We ran r²SCAN+rVV10 on Cs2UO2Br4 (space group P21/c) and found that its r.m.s. amplitude of vibration of oxygen parallel to the a axis at 298 K is 0.168 Å, its root mean square displacement (RMSD) of O along the crystallographic b axis at 298 K is 0.189 Å, its 298 K rms displacement ⟨u_c²⟩^(1/2) of oxygen atoms is 0.174 Å, its r.m.s. amplitude of vibration of bromine parallel to the a axis at 298 K is 0.195 Å, its root mean square displacement (RMSD) of Br along the crystallographic b axis at 298 K is 0.182 Å and its 298 K rms displacement ⟨u_c²⟩^(1/2) of bromine atoms is 0.185 Å.

We ran r²SCAN on a random alloy of Mn0.25Fe0.75CoP (space group Pnma) and found that its heat of mixing is 0.4 meV/atom, its alloy interaction parameter is 0.007 eV per shared site, its total spin moment per atom is 0.82 Bohr magnetons per atom, its density is 7.37 g/cm3 and its departure of the cell volume from Vegard's law (positive if larger) is 0.3 %.